Calculations on KTl$_2$CrBr$_6$ in R$\bar{3}$, no. 148 with r²SCAN+U+rVV10 yield a V$_{zz}$(K) of 1.29 ×10²¹ V/m², a K quadrupolar asymmetry parameter η$_Q$ of 0.00, a magnitude of the K quadrupole coupling constant of 1.88 MHz, a maximum potassium nuclear quadrupole resonance (NQR) frequency of 0.939 MHz, a V$_{zz}$(Tl) of 2.16 ×10²¹ V/m² and a Tl quadrupolar asymmetry parameter η$_Q$ of 0.00. Calculations on Ba$_2$Pd$_6$BiSb in C2/m, no. 12 with r²SCAN+rVV10 yield a V$_{zz}$(Ba) of 4.38 ×10²¹ V/m², a Ba quadrupolar asymmetry parameter η$_Q$ of 0.52, a magnitude of the Ba quadrupole coupling constant of 25.0 MHz, a maximum barium nuclear quadrupole resonance (NQR) frequency of 13.0 MHz, a V$_{zz}$(Bi) of 27.4 ×10²¹ V/m² and a Bi quadrupolar asymmetry parameter η$_Q$ of 0.48. With r2SCAN meta-GGA, we obtain for Ca$_6$GeO$_8$ in Fm$\bar{3}$m, no. 225 a V$_{zz}$(Ca) of 3.91 ×10²¹ V/m², a Ca quadrupolar asymmetry parameter η$_Q$ of 0.62, a magnitude of the Ca quadrupole coupling constant of 3.86 MHz, a maximum calcium nuclear quadrupole resonance (NQR) frequency of 0.794 MHz and a V$_{zz}$(Ge) of 0.00 ×10²¹ V/m². With r2SCAN meta-GGA, we obtain for YMgCrS$_4$ in Imma, no. 74 a V$_{zz}$(Cr) of -1.68 ×10²¹ V/m², a Cr quadrupolar asymmetry parameter η$_Q$ of 0.23, a magnitude of the Cr quadrupole coupling constant of 6.09 MHz and a maximum chromium nuclear quadrupole resonance (NQR) frequency of 3.07 MHz.